DFT (r2SCAN) predicts that PbMoO6Se (space group P-1, No. 2) has an electron effective mass of 1.40 m_e.

DFT-PBEsol gives Al5GaInSb7 (space group R3m, No. 160) (remark: doubtful: the gap is so narrow that the bands may be inverted) an electron effective mass of 0.06 m_e.

r²SCAN with HSE06 band edges gives a Pt2Si contact on Si (111), with interfacial Ti (remark: this method failed its lab check) an n-type barrier height of 0.45 eV and a p-type barrier height of 0.67 eV.

DFT (r2SCAN) gives ZnRu3 (space group P21/m, No. 11) a volume per atom of 13.6 A^3/atom.

DFT (r2SCAN) gives ZnCo3La3 (space group Cmcm, No. 63) a maximum sphere-projected spin moment of 1.56 Bohr magnetons and an energy difference E_non-AM − E_AM between the most stable non-altermagnetic and altermagnetic orders of -132 meV per magnetic atom.

r²SCAN+D3(BJ) predicts that Ga5AlTe6 (space group Cm, No. 8) has a mean nearest-neighbour (NN) distance of gallium for a coordination number of 4 of 2.610 Å and a mean nearest-neighbour (NN) distance of aluminum for a coordination number of 4 of 2.604 Å.

DFT (r2SCAN) predicts that TiHf2O6 (space group Pbcn, No. 60) has an ε(0) of 29.9.

DFT (r2SCAN) predicts that Zn2Au6Ge (space group C2/m, No. 12) has a volume per atom of 17.1 A^3/atom.

r²SCAN+rVV10 gives Re2SCl12 (space group P21/m, No. 11) an electron effective mass of 24.00 m_e.

DFT (r2SCAN) predicts that GaCoV2 (space group P4/mmm, No. 123) has a volume per atom of 12.7 A^3/atom.

r²SCAN shifted to the HSE06 gap+SOC predicts that Sr3PoSe2 (space group P-3m1) has a n(0) of 2.34, an electronic part of the relative permittivity (ε_el) of 5.48, a refractive index at a wavelength of 589 nm of 2.59, a birefringence Δn at long wavelengths of 0.009, a birefringence (λ = 589 nm) of 0.024 and a direct-transition absorption onset at α = 1 × 10⁴ cm⁻¹ of 2.29 eV.

DFT (r2SCAN) gives Hf2LaBa3O9 (space group P-3m1, No. 164) a lanthanum electric field gradient (V_zz) of -3.96 ×10²¹ V/m², a La quadrupolar asymmetry parameter η_Q of 0.00, a La quadrupolar coupling constant C_Q (absolute value) of 19.7 MHz, a La NQR frequency ν_NQR (highest line) of 4.23 MHz, a hafnium electric field gradient (V_zz) of 1.83 ×10²¹ V/m² and a Hf quadrupolar asymmetry parameter η_Q of 0.00.

r²SCAN+rVV10 with HSE06 band edges gives P-4m2 HgCdTe2(001) [zincblende (100)] on P63/mmc LiO(10-12) a valence band offset (HgCdTe2 relative to LiO) of 1.60 eV and a conduction band offset (HgCdTe2 relative to LiO) of -2.33 eV.

DFT (r2SCAN) gives Ga2PtPd9 (space group P4/mmm, No. 123) an average interband dielectric loss factor ε″ over the 800–2500 nm band of 66.

DFT (r2SCAN) gives Bi2MgSc6 (space group P-62m, No. 189) a Re ε_r at 633 nm wavelength of 0.72 and an imaginary part of the relative permittivity at 633 nm of 12.

DFT-PBEsol gives Ga3CuAs2Se2 (space group P-4m2, No. 115) an E_form of -0.37 eV atom⁻¹.

r²SCAN+rVV10 predicts that Hf2ScSr3As6 (space group C2/m, No. 12) has a CIE 1976 lightness of 69, a CIE a* of -4, a b* coordinate in CIELAB colour space of 11 and a C* (CIELAB color) of 11.

HSE06+SOC predicts that negative charge carriers (e⁻) in AlNaSe2 (space group I4/mcm, No. 140) has a maximum power factor divided by relaxation time at 300 K of 1.8 ×10¹⁰ W/(m K² s), a maximum power factor divided by relaxation time at 600 K of 5.1 ×10¹⁰ W/(m K² s) and a maximum power factor divided by relaxation time at 900 K of 9.4 ×10¹⁰ W/(m K² s).

DFT (r2SCAN) predicts that Ag2ScNaCl6 (space group R3, No. 146) (at 6 GPa) (remark: doubtful) has an electron effective mass of 2.70 m_e.

r²SCAN+rVV10 gives C6H9N3S3 (space group P63/m) a basal-plane hole effective mass of 24 m_e and a hole eff. mass (c direction) of 1.4 m_e.

HISS gives the (110) Ga2SiSe surface (space group I-42d, No. 122) (d_slab = 4.0 Å) a surface ionization potential of 5.82 eV.

DFT (r2SCAN) predicts that Sn2Pd4CaSr (space group P-6m2, No. 187) has an orbital-resolved DOS at E_F for Sr 4d (eV⁻¹ per Sr atom) of 0.34, an orbital-resolved DOS at E_F for Ca 3d (eV⁻¹ per Ca atom) of 0.25, an orbital-resolved DOS at E_F for Pd 4d (eV⁻¹ per Pd atom) of 0.26, an orbital-resolved DOS at E_F for Sn 5s (eV⁻¹ per Sn atom) of 0.040 and an orbital-resolved DOS at E_F for Sn 5p (eV⁻¹ per Sn atom) of 0.83.

r²SCAN+rVV10 shifted to the HSE06 gap predicts that CuAgI2 (space group Pmn21, No. 31) has a n(0) of 2.23, an electronic part of the relative permittivity (ε_el) of 4.98, a refractive index at a wavelength of 589 nm of 2.36, a birefringence Δn at long wavelengths of 0.040, a birefringence (λ = 589 nm) of 0.054 and a direct-transition absorption onset at α = 1 × 10⁴ cm⁻¹ of 2.48 eV.

hybrid DFT (HSE06) predicts that InCu4Au (space group F-43m, No. 216) has a lowest zone-center optical phonon frequency (negative if imaginary) of 64.06 1/cm.